compound; case; theory; ρ0λ within the basal plane [10⁻¹⁶ Ω m²]; (ρλ)_c [10⁻¹⁶ Ω m²]
omega-phase Ti; at 12 GPa; r²SCAN; 12.96; 13.83